LiMgPdSn-type TiFeCoAl was studied in PBE, where its ρ_calc equals 6.44 g/cm^3 and its cohesive energy E_c equals 5.24 eV per atom.